| Formula | Space group | Theory | Result |
|---|---|---|---|
| CdZnSb4 | P4_1 | r²SCAN+rVV10 | unit cell volume 789.4 Å³; number of formula units Z 4 |
| WReCo2P2 | Pmn2_1 | DFT (PBE) | unit cell volume 145.0 Å³; number of atoms in the cell 12; volume per atom 12.08 Å³ |
| Sn5SiN8 | Pm | DFT (PBEsol) | unit cell volume 212.2 Å³; number of formula units Z 1; volume per atom 15.16 Å³ |
| BaNi2Si | P6_3/mmc | DFT (PBEsol) | unit cell volume 153.6 Å³; number of formula units Z 2; volume per atom 19.20 Å³ |